First-principles data

We ran r²SCAN on cubic double perovskite BYNO and found that its unit-cell volume (Z = 4) is 605.5 Å³ and its volume per atom is 15.14 Å³.
We ran r2SCAN+rVV10 on Lu2Ir2Bi (space group I4/mmm) and found that its cell volume (10 atoms) is 228.6 Å³.